Within r2SCAN+U, RaV₂F₆ (space group P-31m, trigonal) is found to have a shortest V–F distance of 2.09 Å and a shortest Ra–F distance of 2.68 Å.
Within r²SCAN, a phosphorus dopant on an aluminum site in a-Al-O-N (42.9 at.% O and 14.3 at.% N, balance Al) (avg. over sites) (remark: the same calculation in HSE06 failed its lab check in oxides; a learned potential made the glass) is found to have a (2+/+) double donor level above the valence band of 2.58 eV, a (+/0) donor level above the valence band of 1.33 eV, a (0/−) acceptor level above the valence band of 3.66 eV and a (2+/0) transition level above the valence band of 1.96 eV.
Within r2SCAN+SOC, Sr₂TeS (space group R-3m, rhombohedral) is found to have an undoped thermopower S at 900 K with relaxation time inversely proportional to the DOS of -144 μV K⁻¹.
CuSeO4 (space group P21/m) was studied in r²SCAN, where its maximum phonon frequency equals 942 cm⁻¹, its highest zone-centre LO frequency equals 942 cm⁻¹, its mean vibrational frequency equals 387 cm⁻¹, its Debye temperature θ_D from the average phonon frequency equals 743 K, its largest phonon band gap equals 140 cm⁻¹ and its zero-point energy (ZPE) equals 72.1 meV per atom.
Within r2SCAN+rVV10 with HSE06 band edges, interstitial hydrogen in Nb₂PS₁₀ (space group P2₁2₁2, orthorhombic) (at the defect's most favorable μ limit) (remark: further charges may be stable) is found to have a ΔH_f (E_F = E_VBM + E_g/2) of 0.46 eV.
SrCaSb (space group I4/mmm, tetragonal) (pressurized to 8 GPa) was studied in MACE-MPA-0+D3(BJ) (machine-learned potential), where its lowest Γ-point phonon frequency excluding acoustic modes (imaginary reported as negative) equals 68.79 cm⁻¹.
HfRh₂Au (space group P4/mmm, tetragonal) was studied in r²SCAN, where its calculated density equals 15.29 g cm⁻³, its E_hull (compound itself excluded from the hull) equals -28 meV per atom, its atomisation energy per atom equals 5.92 eV atom⁻¹ and its electronic DOS g(E_F) equals 0.67 per eV per atom.
La5Sn3Cl (space group P63/mcm) was studied in r²SCAN, where its site-projected magnetic moment of Sn equals -0.07 μ_B.